First-principles data

Within r2SCAN meta-GGA, RuTiSb (space group Pnma, No. 62) is found to have an interband part of Im ε(ω) at a photon energy of 3 eV of 19 and an interband part of Im ε(ω) at a photon energy of 5 eV of 9.0.
a substitutional Tl impurity (Ge or Si site) at the Ge-on-Si(111) interface (1.95×10¹⁴ per cm²) was studied in r2SCAN meta-GGA, where its ΔE vs. main interface site (Si site, Si interior) equals 0.32 eV, its energy change on moving the solute from the main interface site to a substitutional site in the 6th Si atomic layer equals 0.32 eV, its energy at the substitutional site in the third Si atomic layer relative to the main interface site equals 0.28 eV, its energy difference ΔE (substitutional site in the 2nd Si atomic plane minus main interfacial site) equals 0.25 eV, its relative energy when substituting for Si in the first Si atomic layer (main interface site = 0) equals 0.17 eV and its relative energy when substituting for Ge in the first Ge atomic layer (main interface site = 0) equals 0.06 eV.
A neutral Ti-site vacancy in TiSi4C5 (space group Imm2, No. 44) (50-atom cell) was studied in r2SCAN meta-GGA, where its calculated widest gap in the density of states around E_F equals 1.022 eV and its calculated occupied-unoccupied gap equals 1.022 eV.
TiSc2P3 (space group C2/m, No. 12) was studied in r2SCAN meta-GGA, where its modulus of rigidity (G) equals 76.9 GPa, its Young's modulus (Y) equals 189 GPa, its Poisson coefficient equals 0.23, its density equals 3.64 g cm⁻³, its bulk modulus equals 115 GPa and its elastic anisotropy (universal index) equals 0.45.
Within r2SCAN meta-GGA, Nb3ScS6 (space group P6_322, No. 182) is found to have an effective mass of electrons in the (001) plane of 1.2 m_e and an electron effective mass along c of 0.67 m_e.
Within r2SCAN meta-GGA, ZnAu2Hf (space group P6_3/mmc, No. 194) is found to have an absorption cross section per unit volume of a small sphere in water from 400 to 700 nm of 12 μm²/μm³ and an absorption cross section per unit volume of a small sphere in water from 700 to 1350 nm of 7.3 μm²/μm³.
Zn2Ag2Sc (space group Cm, No. 8) was studied in r2SCAN meta-GGA (remark: metallic, and in good metals electrons carry most of the heat), where its B/G ratio equals 3.27, its longitudinal sound velocity v_L equals 4.18 km/s, its transverse acoustic velocity equals 1.95 km/s, its mean sound velocity v_m equals 2.20 km/s, its Debye temperature (Θ_D) equals 256 K and its glass limit of κ_lat equals 0.69 W/m-K.
Within r2SCAN+rVV10, AgPSe3F6 (space group C2/m, No. 12) is found to have a Bader partial charge averaged over Ag sites of 0.55 e, a Bader partial charge averaged over P sites of 3.99 e, a Bader partial charge averaged over Se sites of 0.14 e and a Bader partial charge averaged over F sites of -0.83 e.
Within r2SCAN+rVV10, PrLa3K4S8 (space group R-3m, No. 166) is found to have an effective mass of electrons in the (001) plane of 0.72 m_e and an electron effective mass along c of 0.78 m_e.
Within r2SCAN+U, Mo8Fe6Co2Sr16O45 (space group P1, No. 1) is found to have a saturation magnetic polarisation J_s of 0.21 T.
Sr6SeSTe4 (space group C2/m, No. 12) was studied in optB86b-vdW, where its calculated energy gap equals 1.7 eV.
Within HSE06 with spin–orbit coupling, electrons in Tl2Te3 (space group C2/c) is found to have a largest ratio of power factor to scattering time at 300 K with a thermopower of at least 100 μV/K in magnitude of 6.0 ×10¹⁰ W/(m K² s).
Within r2SCAN meta-GGA, Hf2MnCoIr2Al2 (space group P-4m2) is found to have a Hf magnetic moment of -0.04 μ_B, a Mn magnetic moment of 3.64 μ_B and a Co magnetic moment of -1.62 μ_B.
Yb2Cs2SbP (space group P4mm, No. 99) was studied in r2SCAN+rVV10, where its ⟨V_Bader⟩(Cs) equals 42.3 Å³, its ⟨V_Bader⟩(Yb) equals 20.1 Å³, its ⟨V_Bader⟩(Sb) equals 54.2 Å³ and its ⟨V_Bader⟩(P) equals 44.8 Å³.
YLi2RbCl6 (space group R-3, No. 148) (at 4 GPa) was studied in DFT (PBEsol), where its static dielectric constant κ equals 7.
Within r2SCAN meta-GGA, Cr3NaSe5 (space group Cmcm, No. 63) is found to have a modulus of rigidity (G) of 32 GPa and a Young's modulus (Y) of 83 GPa.